Simulation summary

Compound	Functional	Result
Fm-3m Pt(111) on P63mc CdS(0001)A	r2SCAN+rVV10	shortest interatomic distance across the interface 2.23 Å; interfacial dipole shift 0.14 eV
I4₁/a BaAu₂O₄ (112)/F4̄3m gallium phosphide (110) interface	r2SCAN+rVV10	shortest interatomic distance across the interface 1.56 Å
Pn-3m SiC2N4(111) on P63/mmc MoS2(0001)	r2SCAN+rVV10	shortest interatomic distance across the interface 2.33 Å
P3̄m1 Zr₅Te₆ (101̄1)/Fm3̄m lanthanum phosphide (100) interface	r2SCAN+rVV10	shortest interatomic distance across the interface 2.65 Å; interfacial dipole shift 0.620 eV
Im3̄m iron (100)/P4̄m2 InGaSb₂ (001) [zincblende (100)] interface	r2SCAN+rVV10	shortest interatomic distance across the interface 2.48 Å; interfacial dipole shift -0.582 eV
Cmcm tantalum monoboride (010)/Ibam Ba₂ZnAs₂ (010) interface	r2SCAN+rVV10	shortest interatomic distance across the interface 2.65 Å; interfacial dipole shift 2.58 eV
Fm-3m Ag(110) on F-43m ZnSe(110)	r2SCAN+rVV10	shortest interatomic distance across the interface 2.60 Å; interfacial dipole shift -0.618 eV
P2₁/c arsenic triselenide (010)/P6₂22 chromium disilicide (101̄0) interface	r2SCAN+rVV10	shortest interatomic distance across the interface 2.41 Å
Cmcm HfGe2(010) on I4/mmm Ba4As2O(001)	r2SCAN+rVV10	shortest interatomic distance across the interface 2.56 Å; interfacial dipole shift 2.28 eV
Fm3̄m nickel disilicide (111)/P4₁2₁2 tellurium dioxide (110) interface	r2SCAN+rVV10	shortest interatomic distance across the interface 1.65 Å; interfacial dipole shift 0.98 eV
P41212 SiO2(001) on R-3m NaErS2(10-14)	r2SCAN+rVV10	shortest interatomic distance across the interface 2.11 Å
I4/mmm tungsten disilicide (001)/C2/m niobium diarsenide (001) interface, lattice match 2	r2SCAN+rVV10	shortest interatomic distance across the interface 2.45 Å; ΔΦ (WSi₂ relative to NbAs₂) 0.613 eV
Pm3̄m PrCd (100)/Fm3̄m potassium fluoride (100) interface	r2SCAN+rVV10	shortest interatomic distance across the interface 2.62 Å; interfacial dipole shift 3.31 eV
P2₁/c molybdenum dioxide (100)/Fm3̄m magnesium germanide (110) interface	r2SCAN+rVV10	shortest interatomic distance across the interface 1.95 Å; interfacial dipole shift 0.24 eV
Cmcm SrSn(111) on P-4m2 CdZnTe2(100) [zincblende (110)]	r2SCAN+rVV10	shortest interatomic distance across the interface 2.79 Å; interfacial dipole shift -1.29 eV
P4₁32 Mo₃Al₂C (100)/Fm3̄m tin telluride (100) interface	r2SCAN+rVV10	shortest interatomic distance across the interface 2.54 Å; interfacial dipole shift -0.03 eV